Simulation summary

When NbAmRa2O6 (space group Fm-3m) is calculated with r2SCAN, the conventional cell volume is 650.0 Å³ and the number of formula units Z is 4. When Cd2OS (space group Cmc2_1) is calculated with PBEsol, the unit cell volume is 297.7 Å³, the number of atoms in the cell is 16 and the volume per atom is 18.61 Å³. When chalcopyrite GaAgSe2 is calculated with LDA, the unit cell volume is 382.3 Å³, the number of formula units Z is 4 and the volume per atom is 23.90 Å³. When Fe2CaBa3O9 (space group P-3m1) is calculated with HISS, the unit-cell volume (Z = 1) is 193.9 Å³. When Na5Ag3Se4 (space group P-43m) is calculated with LDA, the unit-cell volume (Z = 1) is 262.3 Å³ and the volume per atom is 21.86 Å³. When Ca3Ni8Zn (space group R3m) is calculated with r2SCAN, the unit-cell volume (hexagonal axes) is 510.8 Å³ and the number of atoms in the cell is 36. When Sn3Cd5S8 (space group Pmm2) is calculated with r2SCAN, the unit cell volume is 351.8 Å³, the number of atoms in the cell is 16 and the volume per atom is 21.99 Å³. When CoPtSi (space group F-43m) is calculated with MACE-MPA-0 (machine-learned potential), the unit-cell volume is 167.4 Å³ and the number of atoms in the cell is 12.